Calculated properties

Crystal & Space group & Method & Result \\
\hline
ZnSnAs$_2$(100) [I-42d] covered by HoS(100) [Fm-3m] & - & r²SCAN+rVV10 & shortest distance across 2.83 Å; interface dipole -1.52 eV \\
Rb$_2$Cu$_3$PaCl$_{12}$ & C2/m, #12 & r²SCAN+U+rVV10 & net magnetic moment 0.00 μB per atom \\
Be$_{10}$O$_7$N$_2$ & R3m, #160 & DD-RSH-CAM & computed band gap 7.03 eV \\
Sc$_2$GaTe & Cmcm, #63 & r2SCAN meta-GGA & elastic constant (C44) 38.5 GPa; elastic constant (C55) 79.9 GPa; elastic constant (C66) 42.6 GPa \\